At the r2SCAN level, ordered Mg0.5Zn2.5Au2 (C2/m, #12) shows an energy above the hull (EAH) of 29 meV/atom, a cohesive energy per atom of 2.54 eV per atom, a N(EF) of 0.23 per eV per atom, a bare electronic specific heat coefficient γ of 2.75 mJ/(mol K²), a calculated density of 11.85 g/cc and an E_form (SOC) of -0.271 eV per atom.
At the r2SCAN level, alpha-AgCuPO4 shows a constant-volume heat capacity (Cv, 50 K) of 33.6 J/(mol K), a constant-volume heat capacity (Cv, 100 K) of 65.1 J/(mol K), a constant-volume heat capacity (Cv, 200 K) of 102.9 J/(mol K), a constant-volume heat capacity (Cv, 298 K) of 125.3 J/(mol K), a constant-volume heat capacity (Cv, 600 K) of 156.1 J/(mol K) and a constant-volume heat capacity (Cv, 1000 K) of 166.6 J/(mol K).
According to r2SCAN, Mo9Se11 (P6_3/m, #176) has a constant-volume heat capacity (Cv, 50 K) of 140 J/(mol K), a constant-volume heat capacity (Cv, 100 K) of 310 J/(mol K), a constant-volume heat capacity (Cv, 200 K) of 434 J/(mol K), a constant-volume heat capacity (Cv, 298 K) of 468 J/(mol K), a constant-volume heat capacity (Cv, 600 K) of 490 J/(mol K) and a constant-volume heat capacity (Cv, 1000 K) of 496 J/(mol K).
At the r2SCAN, harmonic, at constant volume level, elpasolite Cs2NaBiF6 (Fm-3m) (element: F) shows a harmonic heat capacity CV at 298 K (r2SCAN) of 233 J/(mol K).